With DFT-r2SCAN, we obtain for the (0001) hexagonal LaRhIn surface (space group P-62m) (outermost layer La3Rh, subsurface Rh2In3 and, on the other side, outermost layer Rh2In3, subsurface La3Rh) a mean surface energy γ of 1.21 J/m² and a half the trace of the mean surface stress tensor (tensile positive) of 1.0 N/m. Calculations on the (0001) hexagonal Sc5Ge3S surface (space group P63/mcm) (outermost layer Sc2S, subsurface Sc3Ge3 and, on the other side, outermost layer Sc3Ge3, subsurface Sc2S) with DFT-r2SCAN yield a mean surface energy γ of 1.33 J/m² and a half the trace of the mean surface stress tensor (tensile positive) of 0.5 N/m. Calculations on the (110) surface of WBe22 (space group Fd-3m) (ending in half a plane of Be over 2 Be and 2 Be and, on the other side, ending in half a plane of Be over 5 Be) with DFT-r2SCAN yield a mean surface energy γ of 2.49 J/m² and a half the trace of the mean surface stress tensor (tensile positive) of 2.0 N/m. Calculations on the (11-20) surface of Y3Mg3Ir2Pt (space group P-62m) (ending in half a plane of Mg over 2 Mg and, on the other side, ending in half a plane of Mg over 2 Y) with DFT-r2SCAN yield a mean surface energy γ of 1.23 J/m² and a half the trace of the mean surface stress tensor (tensile positive) of 1.9 N/m. With r2SCAN+rVV10, we obtain for the (101) surface of BaSr3Ir (space group P21) (ending in Sr over Sr and Ir and, on the other side, ending in Sr over Sr) a mean surface energy γ of 0.48 J/m² and a half the trace of the mean surface stress tensor (tensile positive) of 0.1 N/m. With DFT-r2SCAN, we obtain for the (101) tetragonal MnFeAl2 surface (space group I4/mmm) (outermost layer Mn, subsurface Al and, on the other side, outermost layer Al, subsurface Fe) a mean surface energy γ of 2.08 J/m² and a half the trace of the mean surface stress tensor (tensile positive) of 2.0 N/m. With DFT-r2SCAN, we obtain for the (0001) surface of Ba3Rh2RuO9 (space group R3m) (ending in half a plane of O over Ru and, on the other side, ending in half a plane of O over Ba) a mean surface energy γ of 1.59 J/m² and a half the trace of the mean surface stress tensor (tensile positive) of 1.0 N/m. With DFT-r2SCAN, we obtain for the (100) surface of DyCu4Ag (space group F-43m) (ending in 2 Cu over Dy and, on the other side, ending in Ag over 2 Cu) a mean surface energy γ of 1.53 J/m² and a half the trace of the mean surface stress tensor (tensile positive) of 0.9 N/m. Calculations on the (0001) surface of TmMnGe (space group P-62m) (ending in Tm3Ge over Mn3Ge2 and, on the other side, ending in Mn3Ge2 over Tm3Ge) with DFT-r2SCAN yield a mean surface energy γ of 1.62 J/m² and a half the trace of the mean surface stress tensor (tensile positive) of 1.3 N/m. Calculations on the (001) surface of La2Pt3CuSi4 (space group P-4m2) (ending in half a plane of La over Si and, on the other side, ending in half a plane of La over Pt) with DFT-r2SCAN yield a mean surface energy γ of 1.65 J/m² and a half the trace of the mean surface stress tensor (tensile positive) of 0.9 N/m. With r2SCAN+rVV10, we obtain for the (101) surface of AgCuHgSnTe4 (space group I-4) (ending in half a plane of Te over Hg and, on the other side, ending in half a plane of Te over Ag, Te and Sn) a mean surface energy γ of 0.48 J/m² and a half the trace of the mean surface stress tensor (tensile positive) of 0.6 N/m. Calculations on the (111) cubic CmPt2 surface (space group Fd-3m) (outermost layer Cm, subsurface Pt and, on the other side, outermost layer 3 Pt, subsurface Cm) with DFT-r2SCAN yield a mean surface energy γ of 1.71 J/m² and a half the trace of the mean surface stress tensor (tensile positive) of 1.4 N/m. Calculations on the (01-12) rhombohedral CdSnAsP surface (space group R3m) (outermost layer AsP, subsurface Sn and, on the other side, outermost layer Cd, subsurface Sn) with r2SCAN+rVV10 yield a mean surface energy γ of 0.83 J/m² and a half the trace of the mean surface stress tensor (tensile positive) of 0.5 N/m. With DFT-r2SCAN, we obtain for the (0001) surface of Hf5Al2C3 (space group R-3m) (ending in Hf over C and, on the other side, ending in Al over Hf and C) a mean surface energy γ of 2.07 J/m² and a half the trace of the mean surface stress tensor (tensile positive) of 2.1 N/m. With DFT-r2SCAN, we obtain for the (010) triclinic TiV7O12 surface (space group P1) (outermost layer 2 O, subsurface 2 O, 2 V and Ti and, on the other side, outermost layer 2 O, subsurface 2 V, 2 V, 2 O and O) a mean surface energy γ of 1.67 J/m² and a half the trace of the mean surface stress tensor (tensile positive) of 1.1 N/m. With DFT-r2SCAN, we obtain for the (111) cubic LiCu2Si surface (space group Fm-3m) (outermost layer Li, subsurface Cu and, on the other side, outermost layer Cu, subsurface Si) a mean surface energy γ of 1.07 J/m² and a half the trace of the mean surface stress tensor (tensile positive) of 0.5 N/m. With DFT-r2SCAN, we obtain for the (111) cubic Co2MnAl surface (space group Fm-3m) (outermost layer half a plane of Co, subsurface Al and, on the other side, outermost layer half a plane of Co, subsurface Mn) a mean surface energy γ of 2.65 J/m² and a half the trace of the mean surface stress tensor (tensile positive) of 0.3 N/m. Calculations on the (001) tetragonal LaIr2Ga2 surface (space group I4/mmm) (outermost layer Ga, subsurface 2 Ir and, on the other side, outermost layer La, subsurface Ga) with DFT-r2SCAN yield a mean surface energy γ of 1.34 J/m² and a half the trace of the mean surface stress tensor (tensile positive) of 0.5 N/m. With DFT-r2SCAN, we obtain for the (11-20) surface of Sr3IrO6 (space group R-3) (ending in SrO (out of SrO2) over SrO2, 2 O, 2 Ir, 2 O, SrO2, SrO2 and 2 Sr and, on the other side, ending in O (out of SrO2) over 2 Sr) a mean surface energy γ of 0.93 J/m², an occupied surface-state energy relative to the VBM of 0.32 eV and a half the trace of the mean surface stress tensor (tensile positive) of 0.5 N/m. Calculations on the (010) orthorhombic Mg2PdO4 surface (space group Cmmm) (outermost layer O, subsurface 2 Mg and, on the other side, outermost layer PdO2, subsurface O) with DFT-r2SCAN yield a mean surface energy γ of 1.36 J/m², an occupied surface-state energy relative to the VBM of 0.70 eV, an empty surface state depth below EC of 0.36 eV and a half the trace of the mean surface stress tensor (tensile positive) of 1.2 N/m. Calculations on the (0001) rhombohedral Ti2W5 surface (space group R-3m) (outermost layer W, subsurface W and W and, on the other side, outermost layer Ti, subsurface W) with DFT-r2SCAN yield a mean surface energy γ of 3.29 J/m² and a half the trace of the mean surface stress tensor (tensile positive) of 2.1 N/m. Calculations on the (101) surface of SrAuSi3 (space group I4mm) (ending in Si over Au and, on the other side, ending in Sr over Si) with DFT-r2SCAN yield a mean surface energy γ of 1.00 J/m² and a half the trace of the mean surface stress tensor (tensile positive) of 0.6 N/m. Calculations on the (0001) hexagonal TiTaGaC surface (space group P63mc) (outermost layer Ga, subsurface Ta and, on the other side, outermost layer Ti, subsurface C) with DFT-r2SCAN yield a mean surface energy γ of 2.49 J/m² and a half the trace of the mean surface stress tensor (tensile positive) of 1.8 N/m. With DFT-r2SCAN, we obtain for the (01-12) surface of GdAl3 (space group R-3m) (ending in Al over Gd and, on the other side, ending in 2 Al over GdAl) a mean surface energy γ of 1.26 J/m² and a half the trace of the mean surface stress tensor (tensile positive) of 1.2 N/m.